compound & symmetry & theory & small-sphere absorption in water over the 400–700 nm range [μm²/μm³] & small-sphere absorption in water over the 700–1350 nm range [μm²/μm³] \\
\hline
SrPt2InSn & #129 & r2SCAN & 30 & 5.6 \\